First-principles data

Q: What does GGA-PBE give for Mn₅Cu₂O₁₂ in P1̄?
A: The cell volume (19 atoms) is 203.1 Å³ and the volume per atom is 10.69 Å³.

Q: What does HISS give for Ti3Pb in Cmcm?
A: The cell volume V (16 atoms) is 287.6 Å³.

Q: What does r²SCAN give for PtPd in P6₃/mmc?
A: The volume of the conventional unit cell is 60.56 Å³ and the number of formula units Z is 2.

Q: What does r²SCAN give for chalcopyrite BeCN₂?
A: The unit cell volume is 97.94 Å³ and the number of atoms in the cell is 16.

Task: estimate the r²SCAN result for Fe₆VTa in P4/mmm.
Answer: cell volume V (8 atoms) 100.2 Å³

Task: estimate the r²SCAN+rVV10 result for GaCsBr₄ in Pnma.
Answer: unit-cell volume (Z = 4) 881.5 Å³

Task: estimate the r²SCAN result for Ru₂CoB in Pnma.
Answer: unit cell volume 176.2 Å³ and number of formula units Z 4

Task: estimate the GGA-PBEsol result for Sn₂SSe in Pmn2₁.
Answer: conventional cell volume 196.9 Å³, number of formula units Z 2 and volume per atom 24.61 Å³